Calculations on MgZn2O3 (space group I-4m2) (at 10 GPa) with DFT (PBEsol) yield a minimum optical phonon frequency ω_min at the Γ point (imaginary modes negative) of 109.5 1/cm.
With r2SCAN+SOC, we obtain for hole-type charge carriers in Al1 In1 S5 Sr2 (space group Cmc21) a maximum power factor per unit relaxation time (PF/τ) at 300 K of 8.6 ×10¹⁰ W/(m K² s), a maximum power factor per unit relaxation time (PF/τ) at 600 K of 19 ×10¹⁰ W/(m K² s) and a maximum power factor per unit relaxation time (PF/τ) at 900 K of 26 ×10¹⁰ W/(m K² s).
With r2SCAN meta-GGA, we obtain for Ga1 In2 Sr6 (space group Fmmm) a Ga 4p orbital occupancy per atom of 3.0 and an occupied Ga 4p band center relative to the Fermi level of -1.08 eV.
Calculations on C1 Mo1 Nb1 (space group Fdd2) with r2SCAN meta-GGA yield a real part of the relative permittivity at 633 nm of 4.6 and an ε″(633 nm) of 24.
With r2SCAN meta-GGA, we obtain for Cu1 Fe2 La5 (space group I4/mcm) a La 5d projected DOS at the Fermi level (states/eV per La atom) of 0.85, a La 4f projected DOS at the Fermi level (states/eV per La atom) of 0.10, a Fe 3d projected DOS at the Fermi level (states/eV per Fe atom) of 0.52 and a Cu 3d projected DOS at the Fermi level (states/eV per Cu atom) of 0.072.
With r2SCAN meta-GGA, we obtain for H4 Np2 S1 (space group R-3m) a magnetic moment of 0.00 μB per atom.
With r2SCAN meta-GGA, we obtain for Co4 Ge4 La3 (space group I-43m) a largest local spin moment inside an integration sphere of 1.11 Bohr magnetons and a min E(other magnetic orders) − min E(altermagnetic orders) of -55 meV per magnetic atom.
With r2SCAN meta-GGA, we obtain for Nd1 Sb1 Sc1 (space group I4/mmm) a modulus of elasticity in shear of 37 GPa and a Young's modulus of 93 GPa.
With r2SCAN+rVV10, we obtain for Na3Tl3CaBr8 (space group R-3m) an average QTAIM atomic volume of Na of 9.7 Å³, an average QTAIM atomic volume of Tl of 32.5 Å³, an average QTAIM atomic volume of Ca of 13.7 Å³ and an average QTAIM atomic volume of Br of 40.8 Å³.
Calculations on Th2CuAuAl6 (space group P4mm) with r2SCAN meta-GGA yield an Au 5d orbital occupancy per atom of 9.5, an occupied Au 5d band center relative to the Fermi level of -6.33 eV, an Al 3p orbital occupancy per atom of 2.2 and an occupied Al 3p band center relative to the Fermi level of -3.56 eV.
Calculations on SmMnO3 (space group Pnma) with r2SCAN+U yield a Sm RMS displacement per axis at 298 K of 0.066 Å, a Mn RMS displacement per axis at 298 K of 0.063 Å and an O RMS displacement per axis at 298 K of 0.076 Å.
With r2SCAN meta-GGA, we obtain for PdSnF6 (space group R-3) a minimum optical phonon frequency ω_min at the Γ point (imaginary modes negative) of -51.96 1/cm.
With r2SCAN+rVV10, we obtain for Be1 Cd1 Te2 (space group I-42d) an effective mass of electrons in the (001) plane of 0.28 m_e and an electron effective mass along the c axis of 1.1 m_e.
With MGGAC, we obtain for Ga4 S3 Se1 (space group Cm) (remark: doubtful) a CBM effective mass of 0.51 m_e.
With r2SCAN meta-GGA, we obtain for Cu3 Ni1 (space group Pm-3m) (at 300 K) (remark: metallic, and in good metals electrons carry most of the heat; the lattice part leaves out scattering by electrons, so may be too high) an electronic thermal conductivity κ_e at 300 K estimated using the Wiedemann-Franz law of 240 W m⁻¹ K⁻¹, a lattice thermal conductivity of 18 W m⁻¹ K⁻¹, a κ_L (isotopically pure) of 18 W m⁻¹ K⁻¹, a lattice thermal conductivity at a grain size of 100 nm of 15 W m⁻¹ K⁻¹, a lattice contribution to the thermal diffusivity of 5.1 mm²/s, a ρc_v of 3.47 MJ/(m³ K) and a heat-capacity-weighted phonon–phonon linewidth in per cent of frequency of 1.3.
Calculations on Mg2 O4 Si1 (space group I-42d) with r2SCAN meta-GGA yield a CBM effective mass of 0.41 m_e.
With r2SCAN with HSE06 band edges, we obtain for K on Ba's site in Ba4MgSi2N6 (space group Fddd) (site 16g at 0.12 0.12 0.47, in the growth that favours it most) (remark: further charges may be stable) a formation energy E_f of the defect with charge 0 for a Fermi level at the top of the valence band of 1.77 eV and a formation energy E_f of the defect with charge -1 for a Fermi level at the top of the valence band of 2.23 eV.
Calculations on Mg4Pd2Sn3 (space group C2/m) with r2SCAN meta-GGA yield a R(450 nm) of 59 %, a R(550 nm) of 58 %, a R(633 nm) of 61 % and a R(650 nm) of 62 %.
Calculations on V_Al^{0} in Al8 B12 Hf9 (space group P-3m1) (Al-rich) with r2SCAN meta-GGA yield a defect formation enthalpy ΔH_f of 0.48 eV.
Calculations on pseudowollastonite (CaSiO3) (space group C2/c) with r2SCAN meta-GGA yield an rms displacement u_rms of Ca along [100] at T = 298 K of 0.095 Å, a u_rms(Ca) along b at 298 K of 0.098 Å, a u_rms of Ca along c at 298 K of 0.082 Å, an rms displacement u_rms of Si along [100] at T = 298 K of 0.074 Å, a u_rms(Si) along b at 298 K of 0.074 Å and a u_rms of Si along c at 298 K of 0.068 Å.
Calculations on the AlN–Al0.875Ga0.125N heterointerface grown on GaN(0001) with HSE06+SOC (remark: this method failed a lab check: barrier for holes) yield a VBM of AlN relative to Al0.875Ga0.125N of -0.008 eV.
With r2SCAN+rVV10, we obtain for KGaSe2 (space group C2/c) an energy above the convex hull of 0.0 meV/atom, a crystal binding energy relative to isolated atoms of 3.47 eV per atom and a D_calc of 3.96 g/cm3.
With r2SCAN+U, we obtain for CuCoF7 (space group Imma) a phonon cutoff frequency of 815 1/cm, a highest long-wavelength LO phonon frequency ω_LO of 807 1/cm, a mean phonon frequency of 311 1/cm, a Debye temperature from the mean phonon frequency of 596 K, a largest frequency gap in the phonon band structure of 149 1/cm and a vibrational energy at 0 K of 57.8 meV/atom.
Calculations on Zr5Al3C(0001) [P63/mcm] on a Na2Se(111) [Fm-3m] substrate with r2SCAN+rVV10 yield a shortest distance across the interface of 2.68 Å.